| formula | space group | theory | maximum local spin magnetic moment μ_spin within a sphere [μB] |
|---|---|---|---|
| PuGe₂ | I4₁/amd | DFT-r2SCAN | 5.08 |